Computed values

compound; space group; theory; result
Li12Fe4NbO3(HPO4)3(PO4)4(OH); P1; r2SCAN+U; volume of the unit cell (60 atoms) 586.2 Å³
TiGe2C3; P63mc; r2SCAN; cell volume V (12 atoms) 148.3 Å³
ordered Mg0.75Hg0.25Te; I-42m; r2SCAN; cell volume V (16 atoms) 546.7 Å³
PbRuO3; P21/m; HSE06+D3; "unit cell volume (10 atoms) 131.3 Å³; volume per atom 13.13 Å³"